Computed values

r2SCAN predicts that Cd7Se5Te2 [R3m] has a conventional cell volume (hexagonal axes, Z = 3) of 1285 Å³ and a volume per atom of 30.60 Å³. HSE06 gives Sr3SiO [R-3c] a conventional cell volume (hexagonal axes, Z = 6) of 765.0 Å³ and a volume per atom of 25.50 Å³. PET-OMat-S+D3(BJ) (machine-learned potential) predicts that Ga7InTe2Se6 [P3m1] has a conventional cell volume of 423.2 Å³ and a number of formula units Z of 1. r2SCAN predicts that Na4Sc3AlS8 [R-3m] has a conventional cell volume (hexagonal axes, Z = 3) of 941.3 Å³.